Q: What does r2SCAN give for CdPtPuO6 [P-31c]?
A: The field gradient Vzz (Cd) is -2.41 ×10²¹ V/m², the field gradient's asymmetry (Cd) is 0.00, the field gradient Vzz (O) is 10.2 ×10²¹ V/m², the field gradient's asymmetry (O) is 0.80, the quadrupole coupling size (O) is 6.34 MHz and the highest NQR line (O) is 1.73 MHz.

Task: estimate the r²SCAN+rVV10 result for SiS2(100) on top of SiC2N4(111).
Answer: shortest distance across 1.71 Å

Q: What does r2SCAN give for Ag3In2(PO4)3 [C2/c]?
A: The rms displacement along one axis at 298 K (Ag) is 0.156 Å, the rms displacement along one axis at 298 K (In) is 0.077 Å, the rms displacement along one axis at 298 K (P) is 0.078 Å and the rms displacement along one axis at 298 K (O) is 0.106 Å.

Q: What does r2SCAN give for SrGd2BeO5 [Pna21] (remark: the magnetic order is undecided)?
A: The largest atomic moment is 6.88 μB, the magnetisation is 0.00 T and the lead of parallel spins over the best other order is -2 meV per magnetic atom.

Task: estimate the HSE06 result for CaBi2S2F4 [I4/mmm].
Answer: calculated least direct gap 2.95 eV, calculated band gap with spin-orbit coupling 1.95 eV and calculated least direct gap with spin-orbit coupling 1.99 eV

Task: estimate the r2SCAN result for WRu3Ga2 [P4/mmm].
Answer: states at Fermi level with spin-orbit coupling 0.58 per eV per atom

Q: What does B3LYP give for Bi12SiO20 [I23] (on the r2SCAN structure)?
A: The calculated band gap is 4.04 eV.
Measurements on it find a band gap of 3.2 eV (single crystal).

Q: What does r2SCAN give for half-Heusler TiRhBi?
A: The shear modulus is 45.8 GPa, the Young's modulus is 124 GPa, the Poisson ratio is 0.35, the density is 9.88 g/cm³, the hydrostatic bulk modulus is 138 GPa and the universal anisotropy index is 0.01.

Task: estimate the r²SCAN+rVV10 result for ordered Sr0.5Ca1.5Pd [C2/m].
Answer: formation energy -0.46 eV/atom

Task: estimate the r2SCAN result for TiPdPtIn [F-43m].
Answer: volume 16.5 Å³/atom

Task: estimate the r2SCAN result for W3C2 [P63/mcm].
Answer: density 16.37 g/cm³, energy above competing phases 178 meV/atom, cohesive energy 7.79 eV/atom and states at Fermi level 0.34 per eV per atom

Task: estimate the PBEsol result for TaAgPtZn [I-4m2].
Answer: lowest optical phonon at the zone centre (negative if imaginary) 107.3 cm⁻¹

Task: estimate the r2SCAN result for Y2MgNi4Sn3 [P-4m2].
Answer: interband ε2 (3 eV) 10 and interband ε2 (5 eV) 8.4

Q: What does r²SCAN + spin-orbit coupling give for 4H-SnSe2 [P63mc] (remark: The undoped crystal's own electrons and holes change the coefficient by 10 μV/K or more up to 10¹⁸ per cm³ at 600 K and up to 10¹⁹ at 900 K, and the second set's often at heavier doping and lower temperature too. Those values, of which some even have their sign reversed, hang on the gap, and on giving electrons and holes the same relaxation time. r2SCAN usually makes a gap too narrow. HSE06 gives these bands a gap of 1.03 eV)?
A: The undoped Seebeck coefficient (a, 600 K) is -510 μV/K, the undoped Seebeck coefficient (a, 900 K) is -365 μV/K and the undoped Seebeck coefficient (c, 600 K) is -268 μV/K.

Q: What does r²SCAN+rVV10 give for ordered ScSe0.75S0.25 [Pm-3m]?
A: The calculated band gap is 0.00 eV.

Q: What does r2SCAN give for UNi5Si3 [Pnma]?
A: The sizes of spin moments (with spin-orbit coupling, U) is 1.76 μB.

Q: What does r²SCAN with HSE06 band edges give for an Y self-interstitial in orthorhombic yttrium orthoaluminate (at the chemical potential limit most favorable to the defect)?
A: The formation energy with Fermi level at valence band top (charge +2) is 1.53 eV, the formation energy with Fermi level at valence band top (charge +1) is 6.74 eV, the formation energy with Fermi level at valence band top (charge 0) is 13.15 eV, the formation energy with Fermi level at valence band top (charge -1) is 19.70 eV and the formation energy with Fermi level at valence band top (charge -2) is 26.51 eV.

Q: What does r²SCAN+rVV10 give for NdPt2(111) on top of HfTe2(0001)?
A: The work of separation is 1.40 J/m², the shortest distance across is 2.57 Å and the contact potential is -0.684 eV.

Q: What does v2-sregTM give for TaMoIrRh [Pmmm]?
A: The calculated band gap is 0.00 eV.

Task: estimate the r2SCAN result for ordered Mg0.25Zn0.75 [P63/mmc].
Answer: resistivity times mean free path along worst axis 13.7 ×10⁻¹⁶ Ω m²

Q: What does r²SCAN+U give for SrV6O11 [Cc]?
A: The electron density of states mass is 2.4 m_e, the effective density of conduction states at 300 K is 9.5e+19 per cm³, the distance to the next conduction band of its spin is 0.00 eV, the distance to the conduction bottom of the other spin is 0.81 eV, the hole mass is 8.7 m_e and the hole density of states mass is 9.1 m_e.

Task: estimate the r²SCAN+rVV10 result for YBiPdSe3 [Cmcm].
Answer: interband onset 0.75 eV, sunlight absorbed by an opaque piece 58 %, daylight through a 10 nm film 28 %, width of hyperbolic range 0.00 eV and mean interband ε2 from 800 to 2500 nm 4.2

Q: What does HSE06 give for Te (tellurium) [P3121] (under 1 GPa)?
A: The calculated smallest direct gap is 0.696 eV.
In the lab, Te (hexagonal, P3121) at ambient pressure shows a band gap of 0.33 eV.

Q: What does r2SCAN give for Ti6NbPt5 [P2/m]?
A: The formation energy is -0.83 eV/atom.